Computed values

- HgSiS in Pmn2$_{1}$: PET-OMAD-S (machine-learned potential) unit cell volume 121.3 Å³, number of atoms in the cell 6, volume per atom 20.22 Å³
- LuBiWO$_{6}$ in P$\bar{1}$: HSE06 volume of the unit cell 239.2 Å³, number of formula units Z 2
- V$_{6}$MoMn in R$\bar{3}$m: r2SCAN unit cell volume (hexagonal axes) 322.6 Å³, number of formula units Z 3
- TiMoIr2Co4 in Cmmm, no. 65: PBEsol cell volume 193.9 Å³, number of atoms in the cell 16
- L12 ZrPt$_{3}$: r2SCAN unit cell volume (Z = 1) 65.17 Å³
- Pt$_{4}$GeSi in P4/mmm: PET-OMat-S (machine-learned potential) unit cell volume 98.61 Å³, number of formula units Z 1
- Ir$_{4}$Rh$_{3}$ in Fmmm: r2SCAN cell volume V (Z = 4) 392.0 Å³
- BiCm3Sn4O14 in R-3m: r2SCAN unit cell volume (hexagonal axes, 66 atoms) 891.0 Å³, volume per atom 13.50 Å³